Computed values

Crystal	Space group	Functional	Result
monoclinic Y$_3$AsTe$_2$	C2/m	r2SCAN+rVV10	nearest neighbours (Y–As) 2.85 Å; nearest neighbours (Y–Te) 3.03 Å
monoclinic rubidium mercury manganese bromide (Rb$_2$HgMnBr$_6$)	C2/m	r2SCAN+U+rVV10	energy above hull 30 meV/atom; density 4.82 g/cm³; formation energy with spin-orbit coupling -1.335 eV/atom